C₁₈H₁₀N₂O (P1̄)
functional: r2SCAN+rVV10
energy of formation: 0.06 eV per atom